Calculated properties

According to r2SCAN+rVV10 with HSE06 band edges, a film of Zn(0001) on MgWO₄(010) has a Schottky barrier Φ_n of 0.96 eV.
According to r2SCAN+rVV10 with HSE06 band edges, the fcc Ag(111)/tetragonal Ba₂PbO₄(110) interface, fit 3 (remark: this method failed a lab check: a barrier's change between two metals on one substrate) has a Schottky barrier Φ_n of 0.519 eV and a Schottky barrier Φ_p of 1.89 eV.
At the r2SCAN+rVV10 with HSE06 band edges level, the tetragonal Cr₅B₃(112)/orthorhombic Bi₂O₂S(011) interface, fit 2 (remark: this method failed a lab check: a barrier's change between two metals on one substrate) shows a Schottky barrier Φ_n of -0.736 eV and a Schottky barrier Φ_p of 2.07 eV.
At the r2SCAN+rVV10 with HSE06 band edges level, the β-W(111)/tetragonal Sr₃SiO₅(101) interface (remark: this method failed a lab check: a barrier's change between two metals on one substrate) shows a Schottky barrier Φ_n of 1.80 eV and a Schottky barrier Φ_p of 3.81 eV.
According to r2SCAN+rVV10 with HSE06 band edges, a film of K(110) on LaScO₃(100) has a Schottky barrier Φ_n of 1.42 eV.
At the r2SCAN+rVV10 with HSE06 band edges level, a film of Sb(0001) on corundum-type In₂O₃(112̄0) shows a Schottky barrier Φ_n of -0.38 eV.
According to r2SCAN+rVV10 with HSE06 band edges, the cubic YMg(110)/cubic SrO(100) interface (remark: this method failed a lab check: a barrier's change between two metals on one substrate) has a Schottky barrier Φ_n of 0.0921 eV and a Schottky barrier Φ_p of 4.68 eV.
According to r2SCAN+rVV10 with HSE06 band edges, I4/mcm CoSn2(110) on Fdd2 PtF4(010) (remark: this method failed a lab check: a barrier's change between two metals on one substrate) has a Schottky barrier Φ_n of 1.76 eV and a Schottky barrier Φ_p of 1.54 eV.